{"compound": "orthorhombic SrUO4", "method": "r²SCAN", "constant-volume heat capacity (Cv, 50 K) [J/(mol K)]": 28.8, "constant-volume heat capacity (Cv, 100 K) [J/(mol K)]": 64.2, "constant-volume heat capacity (Cv, 200 K) [J/(mol K)]": 104.4, "constant-volume heat capacity (Cv, 298 K) [J/(mol K)]": 123.0, "constant-volume heat capacity (Cv, 600 K) [J/(mol K)]": 141.6, "constant-volume heat capacity (Cv, 1000 K) [J/(mol K)]": 146.4, "experiment": "SrUO4 (α (rhombohedral), R-3m): heat capacity = 130.62 J/(mol K) (298.15 K, low-temperature calorimetry)"}
{"compound": "RhPt2Al4", "space_group": "R-3m", "method": "r²SCAN", "E_hull [meV atom⁻¹]": 0.0, "cohesive energy of the solid [eV/atom]": 5.57, "electronic DOS g(EF) [per eV per atom]": 0.12, "unrenormalized Sommerfeld coefficient γ0 [mJ/(mol K²)]": 2.03, "volumetric mass density [g/cm³]": 9.45, "formation enthalpy with spin-orbit coupling [eV/atom]": -1.109}